Mo2Ni3Pt3 in Immm, #71 / DFT-r2SCAN / saturation magnetization: 0.12 T / spin polarization P at the Fermi energy: -12 %
Cr3FeAs4 in P2/m, #10 / DFT-r2SCAN / saturation magnetization: 0.57 T / spin polarization P at the Fermi energy: 28 %